Simulation summary

DFT-r2SCAN predicts that FeGdSi in P4/nmm has a permittivity at 633 nm (ε1) of 2.6 and a permittivity at 633 nm (ε2) of 15.